First-principles data

Q: What does r2SCAN meta-GGA give for Ir$_4$RhTa$_5$ (P4/mmm)?
A: The colour CIELAB (L*) is 76, the colour CIELAB (a*) is -3, the colour CIELAB (b*) is -6 and the colour CIELAB (C*) is 7.

Task: estimate the r2SCAN meta-GGA result for Zn$_{13}$Sr (Fm-3c).
Answer: colour CIELAB (L*) 87, colour CIELAB (a*) 1, colour CIELAB (b*) -1 and colour CIELAB (C*) 2

Task: estimate the r2SCAN meta-GGA result for Ga$_4$AuRh$_3$La$_2$ (P-4m2).
Answer: colour CIELAB (L*) 79, colour CIELAB (a*) -3, colour CIELAB (b*) 1 and colour CIELAB (C*) 4

Task: estimate the r2SCAN meta-GGA result for Rh$_6$BaSb$_4$ (P-6m2).
Answer: colour CIELAB (L*) 78, colour CIELAB (a*) -4, colour CIELAB (b*) 8 and colour CIELAB (C*) 9

Task: estimate the r2SCAN meta-GGA result for Zn$_3$MoHf$_4$ (P4/mmm).
Answer: colour CIELAB (L*) 77, colour CIELAB (a*) 0.00, colour CIELAB (b*) 3 and colour CIELAB (C*) 3

Q: What does r2SCAN meta-GGA give for In$_3$Zn$_3$Sc$_2$ (Pmmm)?
A: The colour CIELAB (L*) is 83, the colour CIELAB (a*) is -3, the colour CIELAB (b*) is 3 and the colour CIELAB (C*) is 4.

Q: What does r2SCAN meta-GGA give for CuPd$_3$Y$_4$ (Pmm2)?
A: The colour CIELAB (L*) is 77, the colour CIELAB (a*) is -2, the colour CIELAB (b*) is 9 and the colour CIELAB (C*) is 9.

Task: estimate the r2SCAN meta-GGA result for CuTi$_6$P$_2$ (P-62m).
Answer: colour CIELAB (L*) 78, colour CIELAB (a*) 2, colour CIELAB (b*) 2 and colour CIELAB (C*) 3

Q: What does r2SCAN meta-GGA give for PbTlCaNa (F-43m)?
A: The colour CIELAB (L*) is 94, the colour CIELAB (a*) is -2, the colour CIELAB (b*) is 9 and the colour CIELAB (C*) is 9.

Q: What does r2SCAN meta-GGA give for Cu$_7$Zr$_2$ (C2/m)?
A: The colour CIELAB (L*) is 80, the colour CIELAB (a*) is 1, the colour CIELAB (b*) is 4 and the colour CIELAB (C*) is 4.

Q: What does r2SCAN meta-GGA give for Au$_3$Ag$_2$Sr (Cmcm)?
A: The colour CIELAB (L*) is 85, the colour CIELAB (a*) is -1, the colour CIELAB (b*) is 10 and the colour CIELAB (C*) is 10.

Q: What does r2SCAN meta-GGA give for BaAgAu4 (F-43m)?
A: The colour CIELAB (L*) is 77, the colour CIELAB (a*) is 11, the colour CIELAB (b*) is 3 and the colour CIELAB (C*) is 11.

Q: What does r2SCAN meta-GGA give for FeCuS$_4$ (P2/m)?
A: The colour CIELAB (L*) is 65, the colour CIELAB (a*) is 2, the colour CIELAB (b*) is -1 and the colour CIELAB (C*) is 2.

Q: What does r2SCAN meta-GGA give for Sc2S (P63/mmc)?
A: The colour CIELAB (L*) is 68, the colour CIELAB (a*) is -2, the colour CIELAB (b*) is 15 and the colour CIELAB (C*) is 15.

Q: What does r2SCAN meta-GGA give for Sr2Pd3InAs4 (P-4m2)?
A: The colour CIELAB (L*) is 69, the colour CIELAB (a*) is 5, the colour CIELAB (b*) is 5 and the colour CIELAB (C*) is 7.

Q: What does r2SCAN meta-GGA give for Sn$_2$AuPd$_9$ (P4/mmm)?
A: The colour CIELAB (L*) is 82, the colour CIELAB (a*) is 2, the colour CIELAB (b*) is 3 and the colour CIELAB (C*) is 4.

Q: What does r2SCAN meta-GGA give for Ba2AuGe3 (Fmmm)?
A: The colour CIELAB (L*) is 72, the colour CIELAB (a*) is 0.00, the colour CIELAB (b*) is 4 and the colour CIELAB (C*) is 4.

Q: What does r2SCAN meta-GGA give for PtCd4 (Im-3m)?
A: The colour CIELAB (L*) is 86, the colour CIELAB (a*) is 1, the colour CIELAB (b*) is 5 and the colour CIELAB (C*) is 6.

Task: estimate the r2SCAN meta-GGA result for Ga$_3$Cu$_4$RhLa$_2$ (P-4m2).
Answer: colour CIELAB (L*) 81, colour CIELAB (a*) -1, colour CIELAB (b*) 10 and colour CIELAB (C*) 10

Task: estimate the r2SCAN meta-GGA result for Ga$_2$Y$_4$O (I4/mmm).
Answer: colour CIELAB (L*) 74, colour CIELAB (a*) 2, colour CIELAB (b*) 5 and colour CIELAB (C*) 5

Task: estimate the r2SCAN meta-GGA result for Al$_3$AuNi$_2$Zr$_3$ (P-62m).
Answer: colour CIELAB (L*) 80, colour CIELAB (a*) -3, colour CIELAB (b*) 2 and colour CIELAB (C*) 3

Q: What does r2SCAN meta-GGA give for Zn$_4$Zr$_5$Si$_4$ (I4/m)?
A: The colour CIELAB (L*) is 75, the colour CIELAB (a*) is 1, the colour CIELAB (b*) is -3 and the colour CIELAB (C*) is 3.

Task: estimate the r2SCAN meta-GGA result for AlCu$_5$ (C2/m).
Answer: colour CIELAB (L*) 87, colour CIELAB (a*) 7, colour CIELAB (b*) 25 and colour CIELAB (C*) 26

Task: estimate the r2SCAN meta-GGA result for In$_5$AgHf$_4$ (P4/mmm).
Answer: colour CIELAB (L*) 77, colour CIELAB (a*) 2, colour CIELAB (b*) 1 and colour CIELAB (C*) 2

Q: What does r2SCAN meta-GGA give for Y$_4$LaS$_6$ (Cmcm)?
A: The colour CIELAB (L*) is 48, the colour CIELAB (a*) is 30, the colour CIELAB (b*) is 12 and the colour CIELAB (C*) is 33.

Q: What does r2SCAN meta-GGA give for MoCr2B4 (Immm)?
A: The colour CIELAB (L*) is 79, the colour CIELAB (a*) is 2, the colour CIELAB (b*) is 7 and the colour CIELAB (C*) is 7.

Task: estimate the r2SCAN meta-GGA result for AlTi$_2$ScC (P4/mmm).
Answer: colour CIELAB (L*) 77, colour CIELAB (a*) -1, colour CIELAB (b*) -2 and colour CIELAB (C*) 3

Task: estimate the r2SCAN meta-GGA result for LaPdZn2In (Imm2).
Answer: colour CIELAB (L*) 79, colour CIELAB (a*) -5, colour CIELAB (b*) 7 and colour CIELAB (C*) 8

Q: What does r2SCAN meta-GGA give for MoPd9Zn2 (P4/mmm)?
A: The colour CIELAB (L*) is 84, the colour CIELAB (a*) is 1, the colour CIELAB (b*) is 1 and the colour CIELAB (C*) is 1.

Task: estimate the r2SCAN meta-GGA result for Ir$_5$RhW$_2$ (Amm2).
Answer: colour CIELAB (L*) 81, colour CIELAB (a*) -2, colour CIELAB (b*) -2 and colour CIELAB (C*) 2

Q: What does r2SCAN meta-GGA give for Al$_2$GaCu (Cmcm)?
A: The colour CIELAB (L*) is 92, the colour CIELAB (a*) is 0.00, the colour CIELAB (b*) is 0.00 and the colour CIELAB (C*) is 0.00.

Q: What does r2SCAN meta-GGA give for YRu3Si7 (R-3c)?
A: The colour CIELAB (L*) is 72, the colour CIELAB (a*) is -1, the colour CIELAB (b*) is -2 and the colour CIELAB (C*) is 3.